Computed values

[r²SCAN+rVV10 and r²SCAN] BaSb (P-62m): Fröhlich coupling constant α for electrons = 0.771, e⁻ polaron binding energy = 12 meV, electron polaron mass = 0.25 mₑ, Frohlich coupling strength for holes = 1.02, binding energy E_pol of a hole polaron = 16 meV, polaron mass for holes = 0.77 mₑ
[r2SCAN] ZnBeGe2N4 (I-4): Fröhlich coupling constant α for electrons = 0.532, e⁻ polaron binding energy = 52 meV, electron polaron mass = 0.29 mₑ, Frohlich coupling strength for holes = 1.02, binding energy E_pol of a hole polaron = 99 meV
[r2SCAN] triclinic Ho2(C2O4)(HPO3)2·4H2O (P-1): Fröhlich coupling constant α for electrons = 11.6, Frohlich coupling strength for holes = 12.1, mean longitudinal optical phonon energy = 57 meV
[r2SCAN] barytocalcite BaCa(CO3)2: Fröhlich coupling constant α for electrons = 6.03, Frohlich coupling strength for holes = 8.32, mean longitudinal optical phonon energy = 46 meV
[r2SCAN] monoclinic Cs2HAsO4·2H2O (P2_1/c): Fröhlich coupling constant α for electrons = 4.30, e⁻ polaron binding energy = 151 meV, electron polaron mass = 1.4 mₑ, mean longitudinal optical phonon energy = 33 meV
[r2SCAN] scheelite LuVO4: Fröhlich coupling constant α for electrons = 3.48, e⁻ polaron binding energy = 231 meV, electron polaron mass = 5.5 mₑ, Frohlich coupling strength for holes = 3.87, binding energy E_pol of a hole polaron = 258 meV, polaron mass for holes = 9.7 mₑ
[r²SCAN+rVV10 and r²SCAN] rhombohedral ReBr3 (R-3m): Fröhlich coupling constant α for electrons = 1.84, e⁻ polaron binding energy = 46 meV, mean longitudinal optical phonon energy = 25 meV
[r2SCAN] monoclinic CdSbS2Br (C2/m): Fröhlich coupling constant α for electrons = 1.98, e⁻ polaron binding energy = 45 meV, electron polaron mass = 0.68 mₑ, Frohlich coupling strength for holes = 3.38, binding energy E_pol of a hole polaron = 78 meV